{"compound": "Au4SiP8", "space_group": "I41/a", "method": "r2SCAN", "quadrupole asymmetry parameter for silicon": 0.00}
{"compound": "GdIrCu intermetallic", "space_group": "Imma, orthorhombic", "method": "r2SCAN", "quadrupole asymmetry parameter for gadolinium": 0.24, "copper electric field gradient (V_zz) [×10²¹ V/m²]": -5.32, "quadrupole asymmetry parameter for copper": 0.72}